DFT results

formula & space group & theory & long-time d-shell moment in the paramagnet (maximum over sites) [μ_B] & largest instantaneous d-electron local moment [μ_B] & effective mass enhancement \\
\hline
Ti$_{2}$W$_{3}$N$_{5}$ & No. 187 & PBEsol+DMFT & 0.039 & 1.460 & 1.056 \\